First-principles data

crystal & symmetry & method & remark & result \\
\hline
Cd6Te5Se & I222 & bond-order (force field) & doubtful: it relaxed to a cell whose proportions differ from the given one's by over 8% & cell volume (Z = 2) 686.5 Å³ \\
NbYBa2O6 & Fm-3m & r2SCANh & - & unit cell volume 601.6 Å³; number of formula units Z 4 \\
α-quartz GeO2 & - & PBE & - & cell volume 127.6 Å³; number of atoms in the cell 9 \\
Ti3SiN2 & P63/mmc & r2SCAN & - & conventional cell volume (12 atoms) 135.6 Å³ \\